## Ge3Te2Se (No. 164)
HSE06 + spin-orbit coupling results
undoped Seebeck coefficient (300 K): 285 μV/K
undoped Seebeck coefficient (600 K): 159 μV/K